At the r2SCAN level, AlB2-type NbB$_2$ shows a volume of the unit cell (Z = 1) of 28.04 Å³ and a volume per atom of 9.345 Å³. At the HSE06+D3 level, BiSeBr [Pnma] shows a cell volume (12 atoms) of 335.9 Å³. According to mBEEF, TiZr$_2$N [Immm] has a unit cell volume (Z = 2) of 133.7 Å³ and a volume per atom of 16.72 Å³. According to SevenNet-l3i5 (machine-learned potential), orthorhombic Ti$_2$La$_2$O$_7$ [Cmc2$_1$] has a unit cell volume (Z = 4) of 573.2 Å³. At the PBEsol level, Ti$_2$ZrBa$_3$O$_9$ [P4mm] shows a unit cell volume of 201.0 Å³ and a number of atoms in the cell of 15. According to PBEsol, Ti$_4$SnC$_3$Ge$_2$ [P3m1] has a unit cell volume of 162.4 Å³ and a number of atoms in the cell of 10. According to r²SCAN+rVV10, ZrSiTe [P4/nmm] has a cell volume V (6 atoms) of 134.4 Å³. According to r²SCAN+rVV10, CuSI [C2/m] has a unit cell volume of 304.1 Å³, a number of atoms in the cell of 12 and a volume per atom of 25.34 Å³.